Simulation summary

We ran r2SCAN meta-GGA on LaRu2Ge (space group Cmcm) and found that its volume of the unit cell is 316.5 Å³ and its number of formula units Z is 4.
We ran r²SCAN+rVV10 on Rb2HfTeS2 (space group Cmcm) and found that its volume of the unit cell is 778.8 Å³ and its number of atoms in the cell is 24.
When HfTiMnAu (space group P4mm) is calculated with HSE06 hybrid DFT, the volume of the unit cell is 65.04 Å³ and the number of atoms in the cell is 4.
When Sc3SnO (space group Pm-3m) is calculated with GGA-PBE, the volume of the unit cell is 88.25 Å³, the number of atoms in the cell is 5 and the volume per atom is 17.65 Å³.
We ran r2SCAN meta-GGA on Ti4CoIr (space group I41/amd) and found that its volume of the unit cell is 359.0 Å³, its number of atoms in the cell is 24 and its volume per atom is 14.96 Å³.
We ran r2SCAN meta-GGA on HgTa2O6 (space group Pnma) and found that its volume of the unit cell is 478.4 Å³, its number of formula units Z is 4 and its volume per atom is 13.29 Å³.
We ran r2SCAN meta-GGA on AgCu2Al2 (space group P3m1) and found that its volume of the unit cell is 75.10 Å³ and its number of formula units Z is 1.
We ran DFT-LDA on TiSn3S6Te2 (space group P3m1) and found that its volume of the unit cell (Z = 1) is 270.3 Å³.
We ran r2SCAN meta-GGA on SrAu (space group Cmcm) and found that its volume of the unit cell is 235.6 Å³ and its number of formula units Z is 4.
When MoAsBr (space group R3m) is calculated with PET-MAD-S 1.6+D3(BJ) (machine-learned potential), the volume of the unit cell (hexagonal axes, Z = 3) is 184.8 Å³.
When ordered Mg0.8Zn0.2Se (space group R-3m) is calculated with r2SCAN meta-GGA, the volume of the unit cell (hexagonal axes, 30 atoms) is 602.4 Å³ and the volume per atom is 20.08 Å³.
We ran WC on LaLuAl2O6 (space group Imm2) and found that its volume of the unit cell is 209.6 Å³ and its number of atoms in the cell is 20.